Calculated properties

Formula	Space group	System	Functional	Largest principal value of the lattice thermal conductivity tensor at 300 K calculated with the r²SCAN functional [W/m·K]	Direction-averaged phonon thermal conductivity of the isotopically pure crystal at 300 K from the Boltzmann transport equation with r2SCAN [W/m·K]	Four-phonon scattering rate of heat-carrying phonons normalized to their total rate at 300 K (Boltzmann equation, r2SCAN functional) [%]	Λ at κ_cum/κ_L = 0.5 (r2SCAN phonon BTE, 300 K) [nm]	κ_L along a at 300 K (BTE, r2SCAN) [W/m·K]	r2SCAN lattice thermal conductivity κ_L in the b direction at 300 K from the phonon Boltzmann equation [W/m·K]
BaZr4(AsO4)6	R-3, no. 148	temperature: 300	DFT (r2SCAN)	0.994	0.91	32.7	1.2	0.86	0.86